GGA-PBEsol predicts that SrMgZnSi2 in I-4 has a unit cell volume (Z = 8) of 809.8 Å³.

GGA-PBEsol gives SnC in C2/m a unit cell volume of 263.2 Å³ and a number of formula units Z of 8.

SevenNet-0 (machine-learned potential) predicts that BaPt5 in P6/mmm has a unit cell volume of 119.8 Å³ and a number of atoms in the cell of 6.

GGA-PBEsol predicts that tetragonal barium triselenide in P-42_1m has a unit cell volume (Z = 2) of 215.4 Å³.

PBEsol+U predicts that cubic perovskite BaNpO3 has a unit cell volume of 85.75 Å³ and a number of formula units Z of 1.

DFT-LDA predicts that hexagonal boron nitride in P-6m2 has a unit cell volume of 33.77 Å³ and a number of formula units Z of 2.

CHGNet 0.3.0 (machine-learned potential) gives orthorhombic Bi2MnAlO6 in Amm2 a unit cell volume of 249.5 Å³ and a number of atoms in the cell of 20.

DFT-LDA gives PbGeCSi in P3m1 a unit cell volume (Z = 1) of 74.53 Å³.

GGA-PBEsol gives TiO2(B) in C2/m a unit cell volume of 284.3 Å³ and a number of formula units Z of 8.

r²SCAN predicts that tetragonal Sc5MgSi in P4/mmm has a unit cell volume (14 atoms) of 326.5 Å³.

r²SCAN+rVV10 predicts that rhombohedral Sb8Te9 in R-3m has a unit cell volume (hexagonal axes, 51 atoms) of 1659 Å³ and a volume per atom of 32.53 Å³.

GFN1-xTB (tight binding) predicts that trigonal Ge5Sn3 in P3m1 has a unit cell volume (8 atoms) of 217.7 Å³.